Slack's formula on r2SCAN+U's elastic constants run on MgCr2O4 (No. 227) finished: κ_L (Slack, 300 K) = 7.4 W m⁻¹ K⁻¹
Slack's formula on r2SCAN's elastic constants run on Si5C2N4 (P31m) finished: κ_L (Slack, 300 K) = 75.0 W m⁻¹ K⁻¹